Sr2RhIr3Ga4 (P-4m2, No. 115) was studied in r²SCAN, where its bulk modulus equals 120 GPa. CaNbIr2Al (I-4m2, No. 119) was studied in r²SCAN, where its bulk modulus equals 145 GPa. InAsO3 (R3m, No. 160) was studied in PBEsol, where its bulk modulus equals 83 GPa. AlTaO4 (P21/c, No. 14) was studied in r²SCAN, where its bulk modulus equals 235 GPa. Within r²SCAN, Sr4PdPt (I41/amd) is found to have a bulk modulus of 33 GPa. Within r²SCAN, MgTa2S4 (Imm2, No. 44) is found to have a bulk modulus of 99 GPa. Ru4Fe2NiAl7 (C2/m, No. 12) was studied in PBEsol, where its bulk modulus equals 193 GPa. Within r²SCAN, Ti4Co6Rh2In3Ge (R-3m, No. 166) is found to have a bulk modulus of 152 GPa. ScMg2Au4Al (R-3m) was studied in r²SCAN, where its bulk modulus equals 107 GPa. MgGa2Se4 (I-42m, No. 121) was studied in r2SCAN+rVV10, where its bulk modulus equals 44 GPa. Within MACE-MPA-0 (machine-learned potential), V4TiO8 (C2/m, No. 12) (remark: not the ground state) is found to have a bulk modulus of 113 GPa. Within r²SCAN, SrVAsO6 (P-31c, No. 163) is found to have a bulk modulus of 117 GPa.